AlNi14Hf(101) (space group P4/mmm) by r²SCAN (remark: on the HfNi7 side of (101), N next to Hf, H to Hf and Ni) → NH3 dissociation barrier relative to the adsorbed molecule at the r2SCAN level 0.75 eV, ETS for NH3 dissociation in r2SCAN -0.6 eV
Y3Al (space group Pm-3m), (111) surface by r²SCAN (remark: on (111), next to Y) → NH3 dissociation barrier relative to the adsorbed molecule at the r2SCAN level 0.70 eV, ETS for NH3 dissociation in r2SCAN -0.21 eV, DFT-r2SCAN energy of side-by-side NH3 dissociation products -2.95 eV